Computed values

HSE06 gives monoclinic VNaO2 in C2/m a computed energy band gap of 2.47 eV.
r²SCAN predicts that monoclinic Pd2MnZn2O8 in C2/m has a bulk elastic modulus of 152 GPa.
r²SCAN gives tetragonal Mn2PaSi2C in P4/mmm a Mn-site Vzz of -2.80 ×10²¹ V/m², an asymmetry parameter of the electric field gradient at Mn of 0.60, a magnitude of the Mn quadrupole coupling constant of 22.4 MHz, a highest Mn NQR frequency of 6.32 MHz, a Si-site Vzz of 2.29 ×10²¹ V/m² and an asymmetry parameter of the electric field gradient at Si of 0.23.
r2SCAN+rVV10 with HSE06 band edges gives Ba vacancy in BaYCuTe2Se in Cmcm (in the growth that favours it most) an E_f(q = 0, EF = E_VBM) of 1.98 eV, an E_f(q = -1, EF = E_VBM) of 2.01 eV and an E_f(q = -2, EF = E_VBM) of 2.13 eV.
PBEsol predicts that Sc2TiO in P63/mmc (+2% biaxial strain in the (0001) plane) has a V/N of 15.9 Å³ per atom.
r2SCAN+rVV10 with HSE06 band edges predicts that antisite Mg on the Cd sublattice (Mg(Cd)) in tetragonal Sn2CdMgAs4 in I-4 (Δμ at the growth limit of lowest defect ΔHf) has a formation energy (EF = Eg/2) of -0.03 eV.
LDA gives L12 AgPt3 (+2.4% equibiaxial strain in (001), other strain components zero) a lowest Γ-point phonon frequency excluding acoustic modes (imaginary reported as negative) of 104.7 cm-1.
r²SCAN predicts that Sc4Ir7Si6 in Im-3m has an elastic stiffness C11 of 360 GPa, an elastic stiffness C12 of 125 GPa and an elastic stiffness C44 of 126 GPa.
the relaxation of a second structure type (r2SCAN) predicts that wurtzite LiBr in P6_3mc has an Eg (DFT, rock-salt phase) of 5.87 eV.
r2SCAN+rVV10 gives an Immm V3B4(001)/P-4m2 AlInAs2(001) [zincblende (100)] junction (remark: this method failed a lab check: work of separation) a work of separation of 2.34 J/m².
r²SCAN gives Ba3P2S8 in P-3m1 a heat of formation of -1.49 eV atom⁻¹.
r2SCAN+rVV10 gives monoclinic C10H18CuN2O8 in P2_1/c a hole effective mass along the b axis of 4.6 m_e.
r²SCAN predicts that rhombohedral PdCaF6 in R-3 (absolute temperature 300 K) has a lattice thermal conductivity of 1.8 W/m-K, a lattice thermal conductivity κ_pure of isotopically pure material of 1.8 W/m-K, a κL at 100 nm grain size of 1.5 W/m-K, a lattice component of thermal diffusivity of 0.76 mm²/s, a volumetric heat capacity at constant volume of 2.40 MJ/(m³ K) and a heat-capacity-weighted anharmonic linewidth-to-frequency ratio in percent of 6.0.
r²SCAN predicts that monoclinic Ni6CoNb in C2/m has a bulk resistivity times mean free path along the axis where the product is largest of 17.9 ×10⁻¹⁶ Ω m² and a degree of spin polarization of the current of 39 %.
r²SCAN gives orthorhombic AuPd5As2 in Immm an elastic stiffness C44 of 53.1 GPa, an elastic stiffness C55 of 12.7 GPa and an elastic stiffness C66 of 50.4 GPa.
HSE06 gives trigonal Mg2SiS4 in P-3m1 (ε_[11-20] = -2%, uniaxial) a computed direct band gap of 3.405 eV, a hole effective mass (harmonic mean over directions) of 1.118 m_e, a strain-induced change in total energy of 1.300 meV per atom and an applied uniaxial stress (σ > 0 for tension) of -1.279 GPa.
r²SCAN predicts that Sr3Cu2RuO9 in P-3m1 has a heat of formation of -1.79 eV atom⁻¹.
r²SCAN gives orthorhombic PtPd5Sc6 in Immm a heat of formation of -0.98 eV atom⁻¹.
HISS gives the neutral Ba vacancy (V(Ba)) (14-fold site) in hexagonal Ga2In3Ba3 in P6_3/mmc (simulation box of 32 atoms) an electronic DOS in a window of about ±0.4 eV centered on the Fermi energy of 0.421 states/eV per atom.
r2SCAN+rVV10 with HSE06 band edges predicts that N substituting for S (N(S)) in triclinic Pr3Rb3P4S16 in P-1 (most favourable growth environment for this defect, position 2i, (x, y, z) = (0.45, 0.1, 0.38)) (remark: further charges may be stable) has an E_f(q = +1, EF = E_VBM) of 1.33 eV, an E_f(q = 0, EF = E_VBM) of 2.29 eV and an E_f(q = -1, EF = E_VBM) of 3.22 eV.
r2SCAN+rVV10 gives monoclinic CeRb2I4Br2 in C2/m a heat of formation of -1.64 eV atom⁻¹.
r2SCAN+U predicts that monoclinic CoZnP2O7 in C2 has an effective mass of holes at an angle of 19° to [101] of 6.3 m_e, a hole effective mass along the b axis of 11 m_e and an effective mass of holes at an angle of 2° to [10−1] of 27 m_e.
r²SCAN gives cubic AlNiFeTa in F-43m a 450 nm reflectance of 50 %, a 550 nm reflectance of 47 %, a 633 nm reflectance of 53 % and a 650 nm reflectance of 52 %.
HSE06 gives rhombohedral BaSe in R3m (using the BaTe cell parameters) a computed energy band gap of 2.93 eV. As measured, unstrained BaSe (cubic) has a band gap of 3.6 eV (70 K, direct).